Calculated properties

formula & symmetry & method & remark & magnetic moment [μB per atom] \\
\hline
Pb$_2$WO$_5$ & C2/m & DFT (r2SCAN) & - & 0.00 \\
TaPtSi & Pnma & r2SCAN+rVV10 & - & 0.00 \\
BiGaO$_4$ & Cmmm & DFT (r2SCAN) & - & 0.00 \\
CaCdS$_2$ & R$\bar{3}$m & hybrid DFT (HSE06) & - & 0.00 \\
RbScCl3 & P63/mmc & DFT (r2SCAN) & - & 0.04 \\
CdRhO$_3$ & R$\bar{3}$ & DFT (r2SCAN) & - & 0.19 \\
YGaI & P$\bar{3}$m1 & r2SCAN+rVV10 & - & 0.00 \\
SbO(AsO4) & C2/c & DFT (r2SCAN) & - & 0.00 \\
Be$_3$Al$_2$Si$_5$C$_8$ & P3m1 & DFT (r2SCAN) & - & 0.00 \\
ZrTa$_2$Tc$_2$Os & Pmma & DFT (r2SCAN) & - & 0.00 \\
Zr$_3$Pb & Pm$\bar{3}$m & DFT (PBE) & - & 0.00 \\
RbReO$_3$ & Pm$\bar{3}$m & DFT (r2SCAN) & the magnetic order is undecided & 0.00 \\
Sc3Pt3BeSi2 & P-62m & DFT (r2SCAN) & - & 0.00 \\
CsLiWO$_4$ & I$\bar{4}$ & DFT (r2SCAN) & - & 0.00 \\
HoAuSi & P6$_3$mc & DFT (r2SCAN) & 4f moments left out & 0.00 \\
K$_2$PbSnSb$_2$ & P3m1 & r2SCAN+rVV10 & - & 0.00 \\